Simulation summary

According to r2SCAN meta-GGA, SrNpO4 (C2/m) has a magnetic moment of 1.00 μB/formula unit.
According to r2SCAN meta-GGA, Sr3BO3P (P63/mmc, no. 194) has a magnetic moment of 0.00 μB/formula unit.
According to HSE06 hybrid DFT, MoNbHfS6 (R3, no. 146) (remark: not the ground state) has a magnetic moment of 3.00 μB/formula unit.
At the r²SCAN+U+rVV10 level, FeAgTlCl5 (C2/c, no. 15) shows a magnetic moment of 0.00 μB/formula unit.
According to r2SCAN meta-GGA, RuGaSr2O6 (I4/m, no. 87) has a magnetic moment of 0.00 μB/formula unit.
According to r²SCAN+rVV10, HgYCsSe3 (Cmcm, no. 63) has a magnetic moment of 0.00 μB/formula unit.
According to r2SCAN meta-GGA, Gd2Mo3O12 (Pba2) (remark: the magnetic order is undecided) has a magnetic moment of 0.00 μB/formula unit.
At the r2SCAN meta-GGA level, NpOsSi (Pnma) shows a magnetic moment of 0.00 μB/formula unit.
At the PBEsol+SOC level, VFeF6 (R-3) shows a magnetic moment of 3.00 μB/formula unit.
At the rev-vdW-DF2 level, AgAuBr2Cl2 (C2/c) shows a magnetic moment of 0.00 μB/formula unit.
At the r²SCANh level, Li2KSb (R-3m, no. 166) shows a magnetic moment of 0.00 μB/formula unit.
According to r²SCAN+rVV10, MnClF (Pmmn) has a magnetic moment of 0.00 μB/formula unit.
According to r2SCAN meta-GGA, Na3SBr (Pm-3m, no. 221) has a magnetic moment of 0.00 μB/formula unit.
According to r2SCAN meta-GGA, Mg56Si7CN48 (F222, no. 22) has a magnetic moment of 0.00 μB/formula unit.
At the DFT (PBE) level, SnMgLi (P-6m2, no. 187) shows a magnetic moment of 0.00 μB/formula unit.
At the optPBE-vdW level, Mo2CrTiC2N2 (P-3m1, no. 164) (remark: another spin order may be lower) shows a magnetic moment of 0.76 μB/formula unit.
At the r2SCAN meta-GGA level, VMgAs2 (P63/mmc, no. 194) (remark: another spin order may be lower) shows a magnetic moment of 0.99 μB/formula unit.
According to r2SCAN meta-GGA, GaV2O4 (I41/amd) has a magnetic moment of 0.00 μB/formula unit.
At the DFT-LDA level, Mn2PbGeO6 (P4mm, no. 99) (remark: another spin order may be lower) shows a magnetic moment of 5.96 μB/formula unit.
At the PBE+U level, MgMnAlO4 (Imma) shows a magnetic moment of 0.00 μB/formula unit.
At the r²SCAN+U+rVV10 level, Ti8ScCl18 (P1, no. 1) shows a magnetic moment of 1.00 μB/formula unit.
At the HSE06 hybrid DFT level, AsVO4 (Cmcm, no. 63) (remark: other calculations of this phase find no net moment) shows a magnetic moment of 2.00 μB/formula unit.
According to r2SCAN meta-GGA, La14MgIn (P4/mmm) has a magnetic moment of 0.00 μB/formula unit.
According to DFT (PBEsol), Ag2Mg2AlV3O12 (Cc) has a magnetic moment of 0.00 μB/formula unit.
According to DFT (PBEsol), Rh5Sc2B2Sb (P4/mbm, no. 127) has a magnetic moment of 0.00 μB/formula unit.
At the PBE+U level, Sr5FeCr4O14 (P-3m1) (remark: another spin order may be lower) shows a magnetic moment of 1.99 μB/formula unit.
According to r2SCAN meta-GGA, Pu3CeK4O12 (P-1, no. 2) has a magnetic moment of 2.0 μB/formula unit.
According to DFT (PBE), Ca7Ni4Ge13 (P4/m) has a magnetic moment of 0.00 μB/formula unit.
According to rev-vdW-DF2, CsClF (I4/mmm, no. 139) has a magnetic moment of 0.00 μB/formula unit.
According to r2SCAN meta-GGA, PtFe3Hf2 (P63/mmc, no. 194) has a magnetic moment of 0.00 μB/formula unit.
According to r2SCAN meta-GGA, TiPdSb4 (I422) has a magnetic moment of 0.00 μB/formula unit.
According to r2SCAN meta-GGA, pyrochlore cadmium osmate has a magnetic moment of 0.00 μB/formula unit.